Calculated properties

r2SCAN gives Ga₃La₂NiPt₄ (space group P-4m2) a Poisson's ratio (μ) of 0.39, a density of 11.6 g/cm³ and a bulk modulus (K) of 135 GPa.